Simulation summary

formula & symmetry & theory & upper-to-lower edge frequency ratio of the lowest phonon band gap (machine-learning potential, 1 if no gap) & zero-point energy from a machine-learned potential [meV/atom] & vibrational entropy at 298 K by a learned potential [J/(mol K)] \\
\hline
Y2TaO5 & C2/m & PET-MAD, harmonic, on a structure that the potential relaxed and DFT didn't & 1 & 61.9 & 157.6 \\